First-principles data

Ca3Ni2O6 (space group I4/mmm, tetragonal) / r2SCAN+U / magnetic moment per formula unit: 0.00 μB